{"compound": "AgZn2Ga", "space_group": "R3m", "method": "DFT-r2SCAN", "Ag 4d projected DOS at the Fermi level (states/eV per Ag atom)": 0.043, "Zn 3d projected DOS at the Fermi level (states/eV per Zn atom)": 0.007, "Ga 4s projected DOS at the Fermi level (states/eV per Ga atom)": 0.096, "Ga 4p projected DOS at the Fermi level (states/eV per Ga atom)": 0.27}
{"compound": "monoclinic NiRhSe₄", "space_group": "#10", "method": "r2SCAN+rVV10", "Ni 3d projected DOS at the Fermi level (states/eV per Ni atom)": 0.20, "Rh 4d projected DOS at the Fermi level (states/eV per Rh atom)": 0.31, "Se 4p projected DOS at the Fermi level (states/eV per Se atom)": 0.32}
{"compound": "monoclinic Co₃Si₄", "space_group": "#12", "method": "DFT-r2SCAN", "Co 3d projected DOS at the Fermi level (states/eV per Co atom)": 0.95, "Si 3p projected DOS at the Fermi level (states/eV per Si atom)": 0.25}
{"compound": "Sc5RuAl2", "space_group": "Pbam", "method": "DFT-r2SCAN", "Sc 3d projected DOS at the Fermi level (states/eV per Sc atom)": 0.69, "Ru 4d projected DOS at the Fermi level (states/eV per Ru atom)": 0.22, "Al 3p projected DOS at the Fermi level (states/eV per Al atom)": 0.48}
{"compound": "cubic TiMn₄Sn", "space_group": "#216", "method": "DFT-r2SCAN", "Ti 3d projected DOS at the Fermi level (states/eV per Ti atom)": 1.13, "Mn 3d projected DOS at the Fermi level (states/eV per Mn atom)": 0.73, "Sn 5s projected DOS at the Fermi level (states/eV per Sn atom)": 0.041, "Sn 5p projected DOS at the Fermi level (states/eV per Sn atom)": 0.27}
{"compound": "monoclinic Y₃PtAl₃", "space_group": "#12", "method": "DFT-r2SCAN", "Y 4d projected DOS at the Fermi level (states/eV per Y atom)": 0.77, "Pt 5d projected DOS at the Fermi level (states/eV per Pt atom)": 0.19, "Al 3p projected DOS at the Fermi level (states/eV per Al atom)": 0.37}
{"compound": "orthorhombic SrCaCuGe₂Si", "space_group": "#69", "method": "DFT-r2SCAN", "Sr 4d projected DOS at the Fermi level (states/eV per Sr atom)": 0.17, "Ca 3d projected DOS at the Fermi level (states/eV per Ca atom)": 0.19, "Cu 3d projected DOS at the Fermi level (states/eV per Cu atom)": 0.047, "Ge 4s projected DOS at the Fermi level (states/eV per Ge atom)": 0.005, "Ge 4p projected DOS at the Fermi level (states/eV per Ge atom)": 0.16, "Si 3p projected DOS at the Fermi level (states/eV per Si atom)": 0.17}
{"compound": "BaPdSi3", "space_group": "I4mm", "method": "DFT-r2SCAN", "Ba 5d projected DOS at the Fermi level (states/eV per Ba atom)": 0.23, "Pd 4d projected DOS at the Fermi level (states/eV per Pd atom)": 0.20, "Si 3p projected DOS at the Fermi level (states/eV per Si atom)": 0.34}
{"compound": "tetragonal Ba₅AgAu₄", "space_group": "#123", "method": "DFT-r2SCAN", "Ba 5d projected DOS at the Fermi level (states/eV per Ba atom)": 1.14, "Ag 4d projected DOS at the Fermi level (states/eV per Ag atom)": 0.037, "Au 5d projected DOS at the Fermi level (states/eV per Au atom)": 0.057}
{"compound": "filled beta-Mn-type Mo₃Rh₂N", "method": "DFT-r2SCAN", "Mo 4d projected DOS at the Fermi level (states/eV per Mo atom)": 1.09, "Rh 4d projected DOS at the Fermi level (states/eV per Rh atom)": 1.05, "N 2p projected DOS at the Fermi level (states/eV per N atom)": 0.15}
{"compound": "tetragonal Pr₅Ir₄Sn₁₀", "space_group": "#127", "method": "DFT-r2SCAN", "Pr 5d projected DOS at the Fermi level (states/eV per Pr atom)": 0.57, "Ir 5d projected DOS at the Fermi level (states/eV per Ir atom)": 0.44, "Sn 5s projected DOS at the Fermi level (states/eV per Sn atom)": 0.034, "Sn 5p projected DOS at the Fermi level (states/eV per Sn atom)": 0.26}
{"compound": "Fe3Rh2Ir3", "space_group": "Pmmm", "method": "DFT-r2SCAN", "Fe 3d projected DOS at the Fermi level (states/eV per Fe atom)": 0.67, "Rh 4d projected DOS at the Fermi level (states/eV per Rh atom)": 0.80, "Ir 5d projected DOS at the Fermi level (states/eV per Ir atom)": 0.93}
{"compound": "WFe3Ir4", "space_group": "C2/m", "method": "DFT-r2SCAN", "W 5d projected DOS at the Fermi level (states/eV per W atom)": 0.64, "Fe 3d projected DOS at the Fermi level (states/eV per Fe atom)": 0.59, "Ir 5d projected DOS at the Fermi level (states/eV per Ir atom)": 0.49}
{"compound": "orthorhombic NiVTe₅", "space_group": "#63", "method": "r2SCAN+rVV10", "Ni 3d projected DOS at the Fermi level (states/eV per Ni atom)": 0.19, "V 3d projected DOS at the Fermi level (states/eV per V atom)": 0.65, "Te 5s projected DOS at the Fermi level (states/eV per Te atom)": 0.011, "Te 5p projected DOS at the Fermi level (states/eV per Te atom)": 0.26}
{"compound": "CuZr2S4", "space_group": "Fd-3m", "method": "DFT-r2SCAN", "Cu 3d projected DOS at the Fermi level (states/eV per Cu atom)": 0.069, "Zr 4d projected DOS at the Fermi level (states/eV per Zr atom)": 1.05, "S 3p projected DOS at the Fermi level (states/eV per S atom)": 0.096}
{"compound": "hexagonal Ni₂Be₄Si", "space_group": "#186", "method": "DFT-r2SCAN", "Ni 3d projected DOS at the Fermi level (states/eV per Ni atom)": 0.14, "Si 3p projected DOS at the Fermi level (states/eV per Si atom)": 0.052}
{"compound": "hexagonal Ti₃PtC₂", "space_group": "#194", "method": "DFT-r2SCAN", "Ti 3d projected DOS at the Fermi level (states/eV per Ti atom)": 0.74, "Pt 5d projected DOS at the Fermi level (states/eV per Pt atom)": 0.32, "C 2p projected DOS at the Fermi level (states/eV per C atom)": 0.099}
{"compound": "rhombohedral SrIrAl₂", "space_group": "#166", "method": "DFT-r2SCAN", "Sr 4d projected DOS at the Fermi level (states/eV per Sr atom)": 0.34, "Ir 5d projected DOS at the Fermi level (states/eV per Ir atom)": 0.21, "Al 3p projected DOS at the Fermi level (states/eV per Al atom)": 0.28}
{"compound": "tetragonal La₂Pt₄ZnAs₃", "space_group": "#115", "method": "DFT-r2SCAN", "La 5d projected DOS at the Fermi level (states/eV per La atom)": 0.58, "La 4f projected DOS at the Fermi level (states/eV per La atom)": 0.11, "Pt 5d projected DOS at the Fermi level (states/eV per Pt atom)": 0.28, "Zn 3d projected DOS at the Fermi level (states/eV per Zn atom)": 0.011, "As 4s projected DOS at the Fermi level (states/eV per As atom)": 0.046, "As 4p projected DOS at the Fermi level (states/eV per As atom)": 0.30}
{"compound": "orthorhombic LiPuZrSe₄", "space_group": "#74", "method": "r2SCAN+rVV10", "Pu 6d projected DOS at the Fermi level (states/eV per Pu atom)": 0.003, "Pu 5f projected DOS at the Fermi level (states/eV per Pu atom)": 0.19, "Zr 4d projected DOS at the Fermi level (states/eV per Zr atom)": 0.013, "Se 4p projected DOS at the Fermi level (states/eV per Se atom)": 0.003}
{"compound": "Sr2Pt4AuSb3", "space_group": "P-4m2", "method": "DFT-r2SCAN", "Sr 4d projected DOS at the Fermi level (states/eV per Sr atom)": 0.30, "Pt 5d projected DOS at the Fermi level (states/eV per Pt atom)": 0.31, "Au 5d projected DOS at the Fermi level (states/eV per Au atom)": 0.095, "Sb 5s projected DOS at the Fermi level (states/eV per Sb atom)": 0.041, "Sb 5p projected DOS at the Fermi level (states/eV per Sb atom)": 0.40}
{"compound": "LaCo5", "space_group": "Imma", "method": "DFT-r2SCAN", "La 5d projected DOS at the Fermi level (states/eV per La atom)": 0.39, "La 4f projected DOS at the Fermi level (states/eV per La atom)": 0.081, "Co 3d projected DOS at the Fermi level (states/eV per Co atom)": 0.73}
{"compound": "CrFe14Ir", "space_group": "Cmmm", "method": "DFT-r2SCAN", "Cr 3d projected DOS at the Fermi level (states/eV per Cr atom)": 0.56, "Fe 3d projected DOS at the Fermi level (states/eV per Fe atom)": 0.40, "Ir 5d projected DOS at the Fermi level (states/eV per Ir atom)": 0.28}
{"compound": "cubic Ba₄Bi₃MgO₁₂", "space_group": "#229", "method": "DFT-r2SCAN", "Ba 5d projected DOS at the Fermi level (states/eV per Ba atom)": 0.002, "Bi 6s projected DOS at the Fermi level (states/eV per Bi atom)": 0.15, "Bi 6p projected DOS at the Fermi level (states/eV per Bi atom)": 0.016, "O 2p projected DOS at the Fermi level (states/eV per O atom)": 0.087}
{"compound": "Ca5Au12Al2", "space_group": "C2/m", "method": "DFT-r2SCAN", "Ca 3d projected DOS at the Fermi level (states/eV per Ca atom)": 0.33, "Au 5d projected DOS at the Fermi level (states/eV per Au atom)": 0.066, "Al 3p projected DOS at the Fermi level (states/eV per Al atom)": 0.41}
{"compound": "rhombohedral Ag₃Ga₂Al₆", "space_group": "#166", "method": "DFT-r2SCAN", "Ag 4d projected DOS at the Fermi level (states/eV per Ag atom)": 0.065, "Ga 4s projected DOS at the Fermi level (states/eV per Ga atom)": 0.12, "Ga 4p projected DOS at the Fermi level (states/eV per Ga atom)": 0.25, "Al 3p projected DOS at the Fermi level (states/eV per Al atom)": 0.27}
{"compound": "tetragonal Au₆In", "space_group": "#123", "method": "DFT-r2SCAN", "Au 5d projected DOS at the Fermi level (states/eV per Au atom)": 0.084, "In 5s projected DOS at the Fermi level (states/eV per In atom)": 0.18, "In 5p projected DOS at the Fermi level (states/eV per In atom)": 0.35}
{"compound": "La4O3N", "space_group": "Pm-3m", "method": "DFT-r2SCAN", "La 5d projected DOS at the Fermi level (states/eV per La atom)": 0.54, "La 4f projected DOS at the Fermi level (states/eV per La atom)": 0.14, "O 2p projected DOS at the Fermi level (states/eV per O atom)": 0.041, "N 2p projected DOS at the Fermi level (states/eV per N atom)": 0.075}
{"compound": "rhombohedral Sc₂In₂S", "space_group": "#166", "method": "DFT-r2SCAN", "Sc 3d projected DOS at the Fermi level (states/eV per Sc atom)": 0.79, "In 5s projected DOS at the Fermi level (states/eV per In atom)": 0.045, "In 5p projected DOS at the Fermi level (states/eV per In atom)": 0.46, "S 3p projected DOS at the Fermi level (states/eV per S atom)": 0.043}
{"compound": "Ca2MgPt3Al4", "space_group": "P-4m2", "method": "DFT-r2SCAN", "Ca 3d projected DOS at the Fermi level (states/eV per Ca atom)": 0.45, "Pt 5d projected DOS at the Fermi level (states/eV per Pt atom)": 0.25, "Al 3p projected DOS at the Fermi level (states/eV per Al atom)": 0.61}
{"compound": "tetragonal CeNiP₂", "space_group": "#119", "method": "DFT-r2SCAN", "Ce 5d projected DOS at the Fermi level (states/eV per Ce atom)": 0.30, "Ce 4f projected DOS at the Fermi level (states/eV per Ce atom)": 1.23, "Ni 3d projected DOS at the Fermi level (states/eV per Ni atom)": 0.19, "P 3p projected DOS at the Fermi level (states/eV per P atom)": 0.10}
{"compound": "hexagonal Fe₆ZnGe", "space_group": "#187", "method": "DFT-r2SCAN", "Fe 3d projected DOS at the Fermi level (states/eV per Fe atom)": 0.51, "Zn 3d projected DOS at the Fermi level (states/eV per Zn atom)": 0.008, "Ge 4s projected DOS at the Fermi level (states/eV per Ge atom)": 0.037, "Ge 4p projected DOS at the Fermi level (states/eV per Ge atom)": 0.37}